First-principles data

| formula | symmetry | case | functional | result | observed |
|---|---|---|---|---|---|
| rhombohedral GaGeS | R-3m | 300 K | r²SCAN+rVV10 | v_median of heat carriers along the axis of largest κ 1.9 km/s; median relaxation time τ of the heat carriers in the direction of maximum thermal conductivity 28 ps | - |
| 6H-GaP | - | - | r²SCANh, of the electrons alone, at long wavelengths | double refraction 0.024; refractive index 2.978 | GaP (zincblende, F-43m): refractive index 3.36 (300 K) |
| HfRhPdZn | F-43m | - | r2SCAN | bare intraband plasma frequency ħω_p 5.43 eV; ħω of the lowest plasmon 14.11 eV; localized surface plasmon resonance quality factor −ε1/ε2 at 633 nm 0.20; solar absorptance of an opaque sample 43 %; daylight transmittance of a 10 nm film 44 %; average interband dielectric loss factor ε″ over the 800–2500 nm band 25 | - |
| diamond cubic Si | Fd-3m | Al on Si's site next to Bi on Si's site | r2SCAN | minimum energy found with respect to the nearest pair for charge 0 and defect–defect distance 3.85 Å 0.34 eV; minimum energy found with respect to the nearest pair for charge 0 and defect–defect distance 4.52 Å 0.34 eV; minimum energy found with respect to the nearest pair for charge 0 and defect–defect distance 5.45 Å 0.41 eV | - |